According to the study of adsorption in BEEF-vdW (on RPBE's structures), the (11-1) monoclinic Hf5S8Y surface [Cm] (slab: large) has a BEEF-vdW ensemble spread of the H* binding energy of 0.13 eV.